Crystal & Space group & Method & τe at 2 eV (G₀W₀) [fs] & Inelastic mean free path (IMFP) of 2 eV electrons from G₀W₀ [nm] & Inelastic mean free path (IMFP) of 5 eV electrons from G₀W₀ [nm] & G0W0 quasiparticle lifetime of holes 2 eV below the Fermi level [fs] & Inelastic mean free path (IMFP) of 2 eV holes from G₀W₀ [nm] \\
\hline
AgAl3 & Pmmn & G₀W₀@r²SCAN & 13.8 & 17.6 & 3.6 & 11.9 & 13.0 \\
Mg3Rh3In & R-3m & G₀W₀@r²SCAN & 8.1 & 6.1 & 1.3 & 4.4 & 0.9 \\
W4Ni2C & Fd-3m & G₀W₀@r²SCAN & 8.1 & 1.5 & 0.4 & 6.2 & 0.7 \\